Computed values

AgIn2SbTe2 (Cmc2_1), interstitial H; r²SCAN+rVV10 with HSE06 band edges (remark: further charges may be stable); (+1/−1) CTL above the VBM: 0.45 eV; (+1/−1) CTL below the CBM: 0.02 eV
Zn2AlO2N (Cmc2_1), Si replacing Al; DD-RSH-CAM; (+1/0) CTL above the VBM: 4.36 eV; (+1/0) CTL below the CBM: 0.05 eV
BeSiAsP (I2_12_12_1), Nb replacing Si; r²SCAN with HSE06 band edges; (+1/0) CTL above the VBM: 0.55 eV; (+1/0) CTL below the CBM: 0.98 eV; (0/−1) CTL above the VBM: 1.34 eV; (0/−1) CTL below the CBM: 0.19 eV
strontium nitride fluoride (Fd-3m), N vacancy; r²SCAN with HSE06 band edges; (+3/+2) CTL above the VBM: 0.10 eV; (+3/+2) CTL below the CBM: 2.34 eV; (+2/+1) CTL above the VBM: 1.31 eV; (+2/+1) CTL below the CBM: 1.14 eV